{"compound": "SiAl", "space_group": "Cmmm", "method": "DFT (PBEsol)", "unit cell volume [Å³]": 61.54, "number of formula units Z": 2}
{"compound": "CdSiPBi", "space_group": "I2₁2₁2₁, #24", "method": "HSE06 hybrid DFT", "unit cell volume [Å³]": 425.9, "number of formula units Z": 4, "volume per atom [Å³]": 26.62}
{"compound": "NiCr₃Ru₄B₈O₂₄", "space_group": "P1̄, #2", "method": "r2SCAN meta-GGA", "unit cell volume (Z = 1) [Å³]": 356.4, "volume per atom [Å³]": 8.910}
{"compound": "Au₂Pt₃La", "space_group": "R3m, #160", "method": "r2SCAN meta-GGA", "unit cell volume (hexagonal axes, Z = 3) [Å³]": 341.3}